Simulation summary

Li₂CuO₂F [C2/m]; r2SCAN; Cu–O nearest-neighbor distance: 1.83 angstrom; Li–F nearest-neighbor distance: 1.89 angstrom; Li–O nearest-neighbor distance: 2.03 angstrom
RaEuF5 [C2/c]; r2SCAN; Eu–F nearest-neighbor distance: 2.29 angstrom; Ra–F nearest-neighbor distance: 2.75 angstrom
Ta₄PtC₂ [Cmcm]; r2SCAN; Ta–C nearest-neighbor distance: 2.18 angstrom; Ta–Pt nearest-neighbor distance: 2.65 angstrom
K₂USi₆O₁₅ [C2/c]; r2SCAN+U; Si–O nearest-neighbor distance: 1.59 angstrom; U–O nearest-neighbor distance: 2.22 angstrom; K–O nearest-neighbor distance: 2.72 angstrom
Sc₃Pd₂Au₃ [P-62m]; r2SCAN; Sc–Pd nearest-neighbor distance: 2.74 angstrom; Pd–Au nearest-neighbor distance: 2.82 angstrom
Ruddlesden-Popper Sr3Cr2O7 [I4/mmm]; r2SCAN+U; Cr–O nearest-neighbor distance: 1.89 angstrom; Sr–O nearest-neighbor distance: 2.52 angstrom
LiTl₂Cl₃ [Pnma]; r2SCAN+rVV10; Li–Cl nearest-neighbor distance: 2.35 angstrom; Tl–Cl nearest-neighbor distance: 3.07 angstrom
Y₄GaTe₂Se [P2/m]; r2SCAN+rVV10; Y–Ga nearest-neighbor distance: 2.83 angstrom; Y–Se nearest-neighbor distance: 2.92 angstrom; Y–Te nearest-neighbor distance: 3.07 angstrom
Rh₂TiSi [I4/mmm]; r2SCAN; Rh–Si nearest-neighbor distance: 2.64 angstrom; Rh–Ti nearest-neighbor distance: 2.64 angstrom
Cs₂BeBr₄ [Pnma]; r2SCAN+rVV10; Be–Br nearest-neighbor distance: 2.18 angstrom; Cs–Br nearest-neighbor distance: 3.54 angstrom
ZrTaN3 [Pnma]; r2SCAN; Ta–N nearest-neighbor distance: 2.06 angstrom; Zr–N nearest-neighbor distance: 2.17 angstrom
CaMg3Ta2N6 [C2/m]; r2SCAN; Ta–N nearest-neighbor distance: 1.92 angstrom; Mg–N nearest-neighbor distance: 2.13 angstrom; Ca–N nearest-neighbor distance: 2.32 angstrom